Simulation summary

With r2SCAN, we obtain for CuCd2O3 (Immm, #71) a net moment per formula unit of 0.00 μB.
Calculations on NaCuCr2S4 (Ima2) with r2SCAN yield a net moment per formula unit of 6.0 μB.
With r2SCAN+rVV10, we obtain for NaZnP (P213, #198) a net moment per formula unit of 0.00 μB.
With r2SCAN, we obtain for ZnGa2SnP4 (I-42m, #121) a net moment per formula unit of 0.00 μB.
Calculations on TlBiTe2 (R-3m, #166) with rev-vdW-DF2 yield a net moment per formula unit of 0.00 μB.
With r2SCAN, we obtain for CaBO2(OH) (P21/c) a net moment per formula unit of 0.00 μB.
Calculations on CsCl-type TiRe with PBE yield a net moment per formula unit of 0.00 μB.
Calculations on ThPd5 (P-62m) with r2SCAN yield a net moment per formula unit of 0.00 μB.
Calculations on cementite-type Co3C with r2SCAN yield a net moment per formula unit of 3.93 μB.
With r2SCAN+rVV10, we obtain for Sc5Ti6B10C6 (P3m1, #156) a net moment per formula unit of 0.00 μB.
With r2SCAN+rVV10, we obtain for GeNb2O6 (C2/c, #15) a net moment per formula unit of 0.00 μB.
Calculations on Sc3MgZn (Cmcm) with r2SCAN yield a net moment per formula unit of 1.19 μB.
Calculations on NaCd2InS4 (Cm, #8) with HSE06 yield a net moment per formula unit of 0.00 μB.
Calculations on Ni6ZnSn (Fm-3m, #225) with r2SCAN yield a net moment per formula unit of 1.87 μB.
With r2SCAN, we obtain for GdF3 (P63/m, #176) a net moment per formula unit of 7.0 μB.
With r2SCAN, we obtain for Y3ZnN (Pnma, #62) a net moment per formula unit of 0.00 μB.
Calculations on CuIrO3 (P-1, #2) with r2SCAN yield a net moment per formula unit of 0.00 μB.
With r2SCAN, we obtain for SrGe2As2 (P42mc, #105) a net moment per formula unit of 0.00 μB.
Calculations on Ba4RuZn (R-3m, #166) with r2SCAN yield a net moment per formula unit of 0.00 μB.
Calculations on Li3Eu2NbN4 (C2/c) with r2SCAN yield a net moment per formula unit of 14.0 μB.
Calculations on MnPt2Zn2Al2 (R-3m, #166) with r2SCAN yield a net moment per formula unit of 0.00 μB.
With r2SCAN, we obtain for NaNbO3 (Fddd, #70) a net moment per formula unit of 0.00 μB.
Calculations on Li2BeSiS4 (Pmn21, #31) with r2SCAN yield a net moment per formula unit of 0.00 μB.
Calculations on Heusler MnRh2Sn (Fm-3m) with HSE06 (remark: other calculations of this phase find no net moment) yield a net moment per formula unit of 5.14 μB.